At the G0W0 from r2SCAN level, PbB2Se4 (space group Pmna) shows a G0W0 onset of fast impact ionisation for electrons of 3.93 eV, an onset energy of fast impact ionization for holes (G0W0) of 3.0 eV, a G0W0 electron lifetime at 15 eV above the CBM of 0.64 fs and a calculated G0W0 band gap used for the impact ionization rates of 0.66 eV. According to G0W0 from r2SCAN, HfI2 (space group P6_3/mmc, hexagonal) has a G0W0 onset of fast impact ionisation for electrons of 2.7 eV, a calculated G0W0 band gap used for the impact ionization rates of 0.95 eV, an onset energy of fast impact ionization for holes (G0W0) of 4.9 eV and a G0W0 electron lifetime at 15 eV above the CBM of 0.50 fs. At the G0W0 from r2SCAN level, Li2Se4SiZn (space group I-42m, tetragonal) shows a G0W0 onset of fast impact ionisation for electrons of 8.04 eV, a calculated G0W0 band gap used for the impact ionization rates of 3.60 eV, an onset energy of fast impact ionization for holes (G0W0) of 7.1 eV and a G0W0 electron lifetime at 15 eV above the CBM of 0.76 fs. At the G0W0 from r2SCAN level, As2OSr4 (space group I4/mmm, tetragonal) shows a G0W0 onset of fast impact ionisation for electrons of 5.69 eV, a calculated G0W0 band gap used for the impact ionization rates of 2.39 eV, an onset energy of fast impact ionization for holes (G0W0) of 9.0 eV and a G0W0 electron lifetime at 15 eV above the CBM of 0.42 fs.